Simulation summary

When MgZn₄Se₂Te₃ (I-4m2) is calculated with hybrid DFT (HSE06), the ΔE_f is -0.8 eV atom⁻¹.

When an isolated Cu impurity in Zr₄BN₃ (Pm-3m) is calculated with DFT (r2SCAN) (remark: it replaces B), the ΔH_soln (at solute saturation) is 1.67 eV and the misfit volume ΔV is 6.9 Å³ per solute atom.

When WCr₂Ni₉ (P4/mmm) is calculated with DFT (r2SCAN), the average Bader volume of W is 13.1 Å^3, the average Bader volume of Cr is 10.0 Å^3 and the average Bader volume of Ni is 11.4 Å^3.

We ran DFT (r2SCAN) on BaBiO3 (R-3) and found that its imaginary dielectric function ε_2 (interband only) at 0.5 eV is 17, its imaginary dielectric function ε_2 (interband only) at 0.75 eV is 8.6, its imaginary dielectric function ε_2 (interband only) at 1 eV is 1.7, its imaginary dielectric function ε_2 (interband only) at 1.25 eV is 0.52, its imaginary dielectric function ε_2 (interband only) at 1.5 eV is 0.23 and its imaginary dielectric function ε_2 (interband only) at 2 eV is 0.04.

We ran a photodiode's simulation (drift-diffusion, with HSE06's gap and AMSET on r2SCAN's bands) on Na₄Bi₂O₅ (P-1) and found that its bandwidth (BW) as a photodiode is 0.45 GHz, its efficiency-bandwidth product is 0.45 GHz, its photocurrent density at saturation is 26.6 A/cm² and its photodiode quantum efficiency (QE) at 248 nm is 100 %.

When an O vacancy (V(O)) in Ag₂GaAlO₄ (P-3m1) (2d (1/3, 2/3, z) with z = 0.08) is calculated with DD-RSH-CAM (remark: further charges may be stable), the transition level ε(+1/+2) measured from the VBM is 1.50 eV, the transition level ε(+1/+2) measured down from the CBM is 1.58 eV, the transition level ε(0/+1) measured from the VBM is 1.97 eV and the transition level ε(0/+1) measured down from the CBM is 1.10 eV.

When MgNb₂Ru₃ (P4/mmm) is calculated with r2SCAN+rVV10, the calculated bandgap is 0.0 eV.

We ran hybrid DFT (HSE06) on Ca₃N₂ (10-11) (P-3m1) (thickness t = 8.9 Å) and found that its calculated smallest valence-to-conduction band gap at the same k-point is 1.667 eV. Experimentally, bulk Ca3N2 (α, anti-bixbyite, Ia-3) has a band gap of 1.55 eV.

We ran r2SCAN+rVV10 on PbFCl-type BaBrF and found that its electron effective mass for density of states calculations is 0.54 m_0, its effective DOS N_c (T = 300 K) is 1e+19 per cm³, its energy offset of the second conduction band from the first is 0.89 eV, its hole effective mass is 2.9 m_0, its hole DOS effective mass is 5.4 m_0 and its N_v at room temperature is 3.1e+20 per cm³.

When MgGa₂Te₃Se (P1) is calculated with DFT (r2SCAN), the refractive index for light polarized at θ = 71° from z and φ = −61° from x is 2.654, the refractive index for light polarized at θ = 85° from z and φ = 30° from x is 2.702 and the refractive index for light polarized at θ = 20° from z and φ = 134° from x is 2.766.

We ran hybrid DFT (HSE06) on K₄GaBr₅ (I4) ((001) in-plane biaxial strain of +2%) and found that its calculated bandgap is 4.4 eV.

When an AlInAs₂(112) [zincblende (110)]/AlAs(110) stack is calculated with hybrid DFT (HSE06) (remark: not checked against measurements), the valence-band edge of the film above that of the substrate is 0.40 eV and the conduction-band edge of the film above that of the substrate is -0.16 eV.